First-principles data

Compound & Symmetry & Case & Method & Remark & Result \\
\hline
L11 PtCu & - & - & DFT-r2SCAN & - & phonon energy at which the cumulative resistivity at 77 K reaches 50% of its total 14 meV \\
BaGa$_4$ & I4/mmm, tetragonal & - & DFT-HSE06 & - & computed energy gap 0.00 eV \\
Pd3Bi2As & Cmc21 & - & DFT-r2SCAN & - & DOS at the Fermi level 0.40 per eV per atom \\
AgAu$_4$Ga & Imma, orthorhombic & - & DFT-r2SCAN & - & Fermi-level density of states g(E$_F$) in the presence of SOC 0.30 per eV per atom \\
ordered BaTe$_{0.25}$S$_{0.75}$ & Cmmm, orthorhombic & - & r2SCAN+rVV10 & - & heat capacity per unit mass at constant volume and 298 K 0.250 kJ/(kg K) \\
Nb$_4$N$_5$ & I4/m, tetragonal & - & r2SCAN+DMFT at 600 K, paramagnetic, with an assumed rate for phonons & with mostly assumed scattering & DMFT resistivity at 600 K 31 μΩ-cm; S (DMFT, 600 K) 4.8 uV/K \\
CoNi$_3$Si$_4$ & R3, rhombohedral & neutral Ni-on-Si antisite (NiSi) (next to 2 Co, 5 Ni and 6 Si), calculated in a cell of 32 atoms & DFT-HSE06 & - & density of states within about 0.4 eV of the Fermi energy 0.251 states/eV per atom \\
Re(0001) on top of wolframite-type MgWO$_4$(010) & - & - & r2SCAN+rVV10 & this method failed a lab check: a work of adhesion's change between two substrates & W$_{sep}$ 1.07 J m⁻²; work of adhesion (capped at twice the metal surface energy) 1.07 J m⁻²; Young contact angle θ$_Y$ 132 deg \\
CuHg$_2$BS$_4$ & I$\bar{4}$, tetragonal & self-trapped hole (STH) & DFT-r2SCAN & no self-trapped carrier was found & energy gain upon self-trapping 0.00 eV \\
K$_3$BiPu$_2$Se$_6$ & C2/m, monoclinic & - & r2SCAN+rVV10 & - & per-atom electron population of the occupied K(3p) states 6.0; DOS-weighted average of E − E$_{VBM}$ over occupied K 3p states -14.00 eV; per-atom electron population of the occupied Bi(6s) states 2.0; DOS-weighted average of E − E$_{VBM}$ over occupied Bi 6s states -10.46 eV; per-atom electron population of the occupied Bi(6p) states 2.2; per-atom electron population of the occupied Pu(6d) states 2.0 \\
Cu$_2$HfI$_6$ & P1, triclinic & I vacancy (VI) & the study of a defect in HSE06 (with r2SCAN+rVV10's lattice and size correction) & - & donor level below the CBM (HSE06) 0.60 eV; acceptor transition level of the defect above the valence band maximum (HSE06) 2.23 eV; ΔE between deepest V_I level and nearest band edge (HSE06) 0.60 eV \\
CaYAsSe & R3m & - & DFT-HSE06 & - & high-frequency dielectric constant ε$_∞$ 7.89; n 2.81; birefringence Δn 0.184; optical reflectivity at photon energies below E$_g$ 0.226; α$_e$ 16.9 Å³ per formula unit \\
LiZr$_2$(AsO$_4$)$_3$ & R$\bar{3}$c, rhombohedral & (01$\bar{1}$2) surface plane, top layer half a plane of Li, then O & DFT-r2SCAN & - & offset of occupied surface levels above the VB edge 0.92 eV; direction-averaged surface stress (tensile positive) 0.5 N/m \\
CaCo2Si2 & I4/mmm & - & DFT-r2SCAN & - & abs(C$_Q$) for Co 31.0 MHz; highest Co NQR frequency 6.63 MHz; main component V$_{zz}$ of the EFG tensor at Si 2.59 ×10²¹ V/m²; η$_Q$(Si) 0.00 \\
TlFeHfS$_3$ & Cmcm, orthorhombic & - & DFT-r2SCAN & - & cell volume per atom 21.6 A^3/atom \\
TaNb$_6$Zn & Amm2, orthorhombic & - & DFT-r2SCAN & - & ε″ (interband, 0.5 eV) 100; ε″ (interband, 0.75 eV) 75; ε″ (interband, 1 eV) 54; ε″ (interband, 1.25 eV) 43; ε″ (interband, 1.5 eV) 36; ε″ (interband, 2 eV) 28 \\